DFT results

Crystal  Theory  Interfacial energy [J/m²]
La/BAs(110) Schottky junction  r2SCAN  -2.73
Cr$_3$Ga/O-terminated diamond(111) Schottky junction  r2SCAN  -4.13
NbB/Ge(110) Schottky junction  r2SCAN  1.35
PdSi/GaP(110) Schottky junction  r2SCAN  0.87
VB$_2$/β-Ga$_2$O$_3$(001) Schottky junction  r2SCAN  2.16
NiSi on Si(001), with segregated Ca  r2SCAN  1.05
ScNi/O-terminated diamond(110) Schottky junction  r2SCAN  -2.65
PdCoO$_2$/Ge(111) Schottky junction  r2SCAN  -1.86
Pt$_2$Sn$_3$/6H-SiC(000$\bar{1}$) Schottky junction  r2SCAN  1.11
Ni$_5$Ga$_3$/ZnO(10$\bar{1}$0) Schottky junction  r2SCAN  1.24
Ta$_3$Sn/Si(110) Schottky junction  r2SCAN  0.66
Ru2P on Si(110)  r2SCAN  0.15
TiCr$_2$/Ge(001) Schottky junction  r2SCAN  0.45
Zn/InP(001) Schottky junction  r2SCAN  0.532
Mo$_3$Ge/H-terminated diamond(001) Schottky junction  r2SCAN  2.26
Mo$_3$Si/BeTe(001) Schottky junction  r2SCAN  1.69
Rh$_2$Si/BeTe(001) Schottky junction  r2SCAN  1.35
Ni$_3$Si/ZnO(000$\bar{1}$) Schottky junction  r2SCAN  1.47
HfB$_2$/Ge(111) Schottky junction  r2SCAN  2.02
Nb$_3$Ga/4H-SiC(0001) Schottky junction  r2SCAN  1.43
ScCu on α-Ga2O3(0001)  r2SCAN  -5.70
ErSi on Si(001), with segregated Sb  r2SCAN  0.95
Ti$_2$Pd$_3$/AlN(10$\bar{1}$0) Schottky junction  r2SCAN  1.66
Mg/GaAs(110) Schottky junction  r2SCAN  -0.182